Calculated properties

Calculations on C2P4O4Se3 [C2/c] with rVV10 yield a volume per atom of 19.7 Å³ per atom.